NbMnSi in Pnma, (112) surface by r²SCAN => surface formation energy 2.34 J m-2
(213)-oriented FePt surface in I4$_{1}$/amd by r²SCAN => surface formation energy 1.89 J m-2
(11-20)-oriented Ru$_{3}$RhPt$_{2}$ surface in P3m1, 4.1 Å slab by r2SCAN+D3(BJ) => surface formation energy 3.22 J m-2
(102)-oriented WGe$_{2}$ surface in Pnma, Ge termination above Ge and Ge by r²SCAN => surface formation energy 1.73 J m-2
perovskite-type TmRh3B, (110) face, terminated by half a plane of Rh over TmRhB by r²SCAN => surface formation energy 2.29 J m-2
(11-20)-oriented ZnMnS$_{2}$ surface in P3m1 by r2SCAN+U => surface formation energy 0.53 J m-2
(100)-oriented LaNi$_{2}$SnP surface in P4/nmm, 10.6 Å slab by MS-B86bl (remark: doubtful: it includes the strain energy of another functional's geometry) => surface formation energy 1.08 J m-2
(001)-oriented LaRuGe surface in P4/nmm, La termination above Ge by r²SCAN => surface formation energy 0.42 J m-2
CuMgCdInSe4 in I-4, (103) surface by r2SCAN+rVV10 => surface formation energy 0.65 J m-2
Ba2Al in P-62m, (10-10) surface, 22.7 Å film by MACE-MPA-0 (machine-learned potential) => surface formation energy 0.35 J m-2
(10-12)-oriented La$_{3}$AgSnSe$_{7}$ surface in P6$_{3}$ by r2SCAN+rVV10 => surface formation energy 0.72 J m-2
NbNiAl in Amm2, (111) surface by r²SCAN => surface formation energy 2.47 J m-2
(001)-oriented Ho$_{3}$O$_{4}$Cl surface in Cmcm by r2SCAN+rVV10 => surface formation energy 1.11 J m-2
RuCrO4 in Cmmm, (100) surface, 12.6 Å film by r2SCAN+rVV10 (remark: doubtful) => surface formation energy 1.84 J m-2
(10-11)-oriented Ti$_{5}$TaOs$_{4}$ surface in R-3m by r²SCAN => surface formation energy 2.97 J m-2
(110)-oriented Rh$_{4}$PdAl$_{5}$ surface in P4/mmm, 4.2 Å slab by r²SCAN => surface formation energy 2.01 J m-2